Fr2TlYbF6 (Fm-3m) | r²SCAN shifted to the HSE06 gap | RI (long-wavelength limit) 1.54 | high-frequency dielectric constant 2.37 | n(589 nm) 1.55 | Abbe number 78 | direct absorption onset at α = 1 μm⁻¹ 4.77 eV | calculated onset–gap separation (E_onset − E_gap) 0.05 eV
Cu2AlBS4 (I-4) | r²SCAN shifted to the HSE06 gap | RI (long-wavelength limit) 2.51 | high-frequency dielectric constant 6.30 | n(589 nm) 2.63 | birefringence Δn at long wavelengths 0.023 | birefringence Δn at 589 nm 0.027 | Abbe number 16
AgH2F3 (C2/c) | r²SCAN shifted to the HSE06 gap | RI (long-wavelength limit) 1.53 | high-frequency dielectric constant 2.34 | n(589 nm) 1.54 | birefringence Δn at long wavelengths 0.033 | birefringence Δn at 589 nm 0.033 | Abbe number 67
CuC4NH3I (P-1) | r²SCAN+rVV10 shifted to the HSE06 gap | RI (long-wavelength limit) 2.13 | high-frequency dielectric constant 4.53 | n(589 nm) 2.42 | birefringence Δn at long wavelengths 0.250 | birefringence Δn at 589 nm 0.298 | direct absorption onset at α = 1 μm⁻¹ 2.05 eV
Rb4Mg3SnCl12 (Im-3m) | r²SCAN+rVV10 shifted to the HSE06 gap | RI (long-wavelength limit) 1.76 | high-frequency dielectric constant 3.08 | n(589 nm) 1.79 | Abbe number 28 | direct absorption onset at α = 1 μm⁻¹ 4.78 eV | calculated onset–gap separation (E_onset − E_gap) 0.17 eV
LiIn(CN2)2 (Pbcn) | r²SCAN shifted to the HSE06 gap | RI (long-wavelength limit) 1.96 | high-frequency dielectric constant 3.83 | n(589 nm) 2.00 | birefringence Δn at long wavelengths 0.677 | birefringence Δn at 589 nm 0.734 | Abbe number 29
C17H14O6S (P-1) | r²SCAN+rVV10 shifted to the HSE06 gap | RI (long-wavelength limit) 1.79 | high-frequency dielectric constant 3.22 | n(589 nm) 1.86 | birefringence Δn at long wavelengths 0.375 | birefringence Δn at 589 nm 0.444 | Abbe number 16
RbLuZnS3 (Cmcm) | r²SCAN+rVV10 shifted to the HSE06 gap | RI (long-wavelength limit) 2.17 | high-frequency dielectric constant 4.72 | n(589 nm) 2.25 | birefringence Δn at long wavelengths 0.106 | birefringence Δn at 589 nm 0.125 | Abbe number 20
CsRb5ZnFeO5 (Cm) | r²SCAN+U shifted to the HSE06 gap | RI (long-wavelength limit) 1.80 | high-frequency dielectric constant 3.23 | n(589 nm) 1.87 | birefringence Δn at long wavelengths 0.033 | birefringence Δn at 589 nm 0.049 | direct absorption onset at α = 1 μm⁻¹ 2.63 eV
C24H14 (P21/c) | r²SCAN+rVV10 shifted to the HSE06 gap | RI (long-wavelength limit) 2.48 | high-frequency dielectric constant 6.14 | birefringence Δn at long wavelengths 1.410 | birefringence Δn at 589 nm 1.445 | direct absorption onset at α = 1 μm⁻¹ 1.37 eV | calculated onset–gap separation (E_onset − E_gap) 0.08 eV
Pb2Ni(PO4)2 (P21/c) | r²SCAN+U shifted to the HSE06 gap | RI (long-wavelength limit) 1.91 | high-frequency dielectric constant 3.64 | n(589 nm) 1.94 | birefringence Δn at long wavelengths 0.003 | birefringence Δn at 589 nm 0.002 | Abbe number 36
MnPaTiO6 (C2/c) | r²SCAN+U shifted to the HSE06 gap | RI (long-wavelength limit) 2.28 | high-frequency dielectric constant 5.22 | n(589 nm) 2.40 | birefringence Δn at long wavelengths 0.304 | birefringence Δn at 589 nm 0.364 | direct absorption onset at α = 1 μm⁻¹ 2.73 eV